formula, space group, functional, result
La3Ga2Al4, C2/m, r2SCAN, cell volume (18 atoms) 450.9 Å³; volume per atom 25.05 Å³
RbC2O2, I4/mmm, r2SCAN, cell volume (Z = 4) 355.6 Å³; volume per atom 17.78 Å³
OsB, P63/mmc, PBE, cell volume (4 atoms) 41.92 Å³; volume per atom 10.48 Å³
BaCuGe3, I4mm, rev-vdW-DF2, cell volume 223.3 Å³; number of formula units Z 2